Calculated properties

Q: What does PET-OMat-S (machine-learned potential) give for InGa2Al5N8 (P-42m)?
A: The volume of the unit cell is 184.2 Å³ and the number of formula units Z is 1.

Q: What does rVV10 give for trigonal Zr3STe5 (P3m1)?
A: The volume of the unit cell is 269.8 Å³, the number of atoms in the cell is 9 and the volume per atom is 29.98 Å³.

Q: What does PET-OMat-S (machine-learned potential) give for Sc5AgSe4S4 (Imm2)?
A: The volume of the unit cell is 667.5 Å³ and the number of atoms in the cell is 28.

Q: What does r²SCAN+rVV10 give for monoclinic C3H6BiN9O (P21/c)?
A: The volume of the unit cell (Z = 4) is 893.6 Å³ and the volume per atom is 11.17 Å³.